Br$_{2}$O$_{5}$Sb$_{4}$ (P2$_{1}$/c) was studied in r2SCAN, where its Sb 5s electron count per atom (filled states) equals 1.6, its VBM-referenced center of mass of the occupied Sb 5s partial DOS equals -6.63 eV, its Sb 5p electron count per atom (filled states) equals 1.5, its VBM-referenced center of mass of the occupied Sb 5p partial DOS equals -4.04 eV, its O 2p electron count per atom (filled states) equals 5.0 and its VBM-referenced center of mass of the occupied O 2p partial DOS equals -3.91 eV.

Within r2SCAN, Ga$_{5}$W$_{2}$ (P4/mbm) is found to have a W 5d electron count per atom (filled states) of 5.2, an occupied W 5d band centre relative to E$_{F}$ of -3.07 eV, a Ga 4s electron count per atom (filled states) of 1.0, an occupied Ga 4s band centre relative to E$_{F}$ of -7.50 eV, a Ga 4p electron count per atom (filled states) of 2.1 and an occupied Ga 4p band centre relative to E$_{F}$ of -4.48 eV.

Au$_{2}$CuGa$_{2}$ (Cmc2$_{1}$) was studied in r2SCAN, where its Ga 4p electron count per atom (filled states) equals 2.4 and its occupied Ga 4p band centre relative to E$_{F}$ equals -4.30 eV.

Within r2SCAN, GeN$_{2}$OSi (Cm) is found to have an O 2p electron count per atom (filled states) of 5.1, a VBM-referenced center of mass of the occupied O 2p partial DOS of -3.42 eV, a N 2p electron count per atom (filled states) of 4.5 and a VBM-referenced center of mass of the occupied N 2p partial DOS of -3.24 eV.

Within r2SCAN+rVV10, KAgHgSe2 (C2/m) is found to have a Se 4p electron count per atom (filled states) of 5.0 and a VBM-referenced center of mass of the occupied Se 4p partial DOS of -2.46 eV.

HfLa$_{3}$Rb$_{3}$S$_{8}$ (R$\bar{3}$m) was studied in r2SCAN+rVV10, where its Rb 4p electron count per atom (filled states) equals 6.0, its VBM-referenced center of mass of the occupied Rb 4p partial DOS equals -9.81 eV, its La 5d electron count per atom (filled states) equals 1.7, its La 4f electron count per atom (filled states) equals 0.2, its VBM-referenced center of mass of the occupied La 4f partial DOS equals -0.71 eV and its Hf 5d electron count per atom (filled states) equals 2.5.

As$_{2}$K$_{6}$O$_{23}$U$_{5}$ (P2$_{1}$/c) was studied in r2SCAN, where its K 3p electron count per atom (filled states) equals 6.0, its VBM-referenced center of mass of the occupied K 3p partial DOS equals -11.60 eV, its U 6d electron count per atom (filled states) equals 1.7, its VBM-referenced center of mass of the occupied U 6d partial DOS equals -3.41 eV, its U 5f electron count per atom (filled states) equals 2.5 and its VBM-referenced center of mass of the occupied U 5f partial DOS equals -2.00 eV.

Within r2SCAN, BaLaAlO4 (P21/m) is found to have an Al 3p electron count per atom (filled states) of 0.7, a VBM-referenced center of mass of the occupied Al 3p partial DOS of -2.43 eV, an O 2p electron count per atom (filled states) of 5.1 and a VBM-referenced center of mass of the occupied O 2p partial DOS of -1.46 eV.

Within r2SCAN+rVV10, FrHgCmSe$_{3}$ (Cmcm) is found to have a Hg 5d electron count per atom (filled states) of 9.9, a VBM-referenced center of mass of the occupied Hg 5d partial DOS of -6.63 eV, a number of electrons in occupied 6d states per curium atom of 1.9, a number of electrons in occupied 5f states per curium atom of 7.2, a center of gravity of occupied Cm 5f states relative to the valence band edge E$_{v}$ of -2.59 eV and a Se 4p electron count per atom (filled states) of 4.8.

Within r2SCAN+rVV10, Cl$_{11}$La$_{6}$Pt (C2/m) is found to have a La 5d electron count per atom (filled states) of 1.7, a VBM-referenced center of mass of the occupied La 5d partial DOS of -3.92 eV, a La 4f electron count per atom (filled states) of 0.2, a VBM-referenced center of mass of the occupied La 4f partial DOS of -3.65 eV, a Pt 5d electron count per atom (filled states) of 8.6 and a VBM-referenced center of mass of the occupied Pt 5d partial DOS of -3.98 eV.

KHC$_{3}$O$_{2}$ (P2$_{1}$/c) was studied in r2SCAN, where its K 3p electron count per atom (filled states) equals 6.0, its VBM-referenced center of mass of the occupied K 3p partial DOS equals -12.17 eV, its H 1s electron count per atom (filled states) equals 0.7, its VBM-referenced center of mass of the occupied H 1s partial DOS equals -5.90 eV, its C 2p electron count per atom (filled states) equals 2.5 and its VBM-referenced center of mass of the occupied C 2p partial DOS equals -5.30 eV.

Within r2SCAN, Mg$_{2}$Pd$_{2}$Y$_{3}$ (Cmmm) is found to have an Y 4d electron count per atom (filled states) of 2.2, an occupied Y 4d band centre relative to E$_{F}$ of -1.62 eV, a Pd 4d electron count per atom (filled states) of 9.4 and an occupied Pd 4d band centre relative to E$_{F}$ of -3.42 eV.